Task: estimate the r2SCAN+rVV10 result for SbOF3 in #2.
Answer: elastic constant (C11) 24.8 GPa, elastic constant (C12) 15.8 GPa, elastic constant (C13) 17.7 GPa, elastic constant (C22) 74.1 GPa, elastic constant (C23) 32.9 GPa and elastic constant (C33) 69.4 GPa

Q: What does DFT-r2SCAN give for Mn2Cd5Ga in #55 (lattice fixed to that of Mn2Zn5Ga)?
A: The bulk modulus is 269 GPa.

Q: What does HSE06 + spin-orbit coupling give for HgCd2Se2S in #36?
A: The undoped conductivity over relaxation time (a, 600 K) is 7.3e-05 ×10¹⁸ per Ω m s, the undoped conductivity over relaxation time (a, 900 K) is 0.0050 ×10¹⁸ per Ω m s, the undoped conductivity over relaxation time (b, 600 K) is 7.6e-05 ×10¹⁸ per Ω m s, the undoped conductivity over relaxation time (b, 900 K) is 0.0053 ×10¹⁸ per Ω m s, the undoped conductivity over relaxation time (c, 600 K) is 8.2e-05 ×10¹⁸ per Ω m s and the undoped conductivity over relaxation time (c, 900 K) is 0.0057 ×10¹⁸ per Ω m s.

Q: What does DFT-HSE06 give for a Schottky defect in RbBr (rock-salt)?
A: The formation energy (far apart and fully charged) is 1.94 eV.

Q: What does DFT-r2SCAN give for Nb4MoIr5 in P4/mmm?
A: The mean interband ε2 from 800 to 2500 nm is 20.

Task: estimate the r2SCAN+U shifted to the HSE06 gap result for PbMgNiO4 in #74.
Answer: calculated onset above band gap 1.19 eV, onset of direct absorption at 10 per μm 3.90 eV, direct absorption at 589 nm 0.013 per μm and efficiency of an ideal solar cell 0.5 μm thick by direct absorption 3.0 %

Q: What does DFT-r2SCAN give for Zr3As2 in #62?
A: The interband ε2 (0.5 eV) is 51, the interband ε2 (0.75 eV) is 40, the interband ε2 (1 eV) is 30, the interband ε2 (1.25 eV) is 27, the interband ε2 (1.5 eV) is 23 and the interband ε2 (2 eV) is 17.

Task: estimate the DFT-r2SCAN result for In2GaTe2Se in #164 (under biaxial strain of -1.5% in the (11-20) plane).
Answer: electron-phonon coupling constant λ 0.964 and electrons' mean free path at 300 K 3.945 nm